monoclinic Au$_{4}$NiS$_{3}$ in C2/m was studied in DFT-r2SCAN, where its magnetic moment equals 0.00 μB per formula unit.
tetragonal CrGd$_{2}$N$_{2}$ in I4/mmm was studied in DFT-r2SCAN, where its net magnetic moment equals 0.00 μB/formula unit.
Within DFT-r2SCAN, LiNbF6 in R-3 is found to have a total magnetic moment of 0.00 μB/formula unit.
rhombohedral W$_{2}$NiLa$_{2}$Sr$_{2}$O$_{12}$ in R$\bar{3}$m was studied in DFT-r2SCAN (remark: another spin order may be lower), where its total magnetic moment equals 2.00 μB/formula unit.
tetragonal Ti$_{2}$H$_{3}$ in P4$_{2}$/mcm was studied in DFT-r2SCAN, where its magnetic moment per formula unit equals 0.00 μB.
Within DFT-r2SCAN, hexagonal Ta$_{2}$N$_{3}$ in P6$_{3}$/mmc (remark: the magnetic order is undecided) is found to have a total spin moment of 0.72 μB/formula unit.
orthorhombic TcLaO$_{2}$N in Pmc2$_{1}$ was studied in DFT-r2SCAN, where its net moment equals 0.00 μB/formula unit.
Within DFT-r2SCAN, Ta15MnC16 in Im-3m is found to have a total spin moment of 0.00 μB/formula unit.
Ti4MoCo in Cmmm was studied in DFT-r2SCAN, where its magnetic moment per formula unit equals 3.2 μB.
Within DFT-r2SCAN, monoclinic NbLi$_{5}$O$_{5}$ in C2/m is found to have a magnetic moment per formula unit of 0.00 μB.
Within DFT-r2SCAN, rhombohedral ThAl$_{2}$SrO$_{6}$ in R32 is found to have a magnetic moment per formula unit of 0.00 μB.
Within WC, trigonal FeMnCsCl$_{6}$ in P$\bar{3}$1c (remark: not the ground state; doubtful: the smearing may have much effect on the result) is found to have a total magnetic moment per formula unit of 9.54 μB.
Within DFT-r2SCAN, orthorhombic manganese(IV) oxide in Pnnm is found to have a magnetic moment of 0.00 μB per formula unit.
Within revPBE, rhombohedral lanthanum chromium oxide in R$\bar{3}$c is found to have a magnetic moment of 0.00 μB/formula unit.
trigonal NbTaNa$_{2}$O$_{4}$ in P$\bar{3}$m1 was studied in DFT-r2SCAN, where its total magnetic moment per formula unit equals 0.00 μB.
Within DFT-r2SCAN, CoRh12Pt3 in P4/mmm is found to have a magnetic moment of 0.00 μB per formula unit.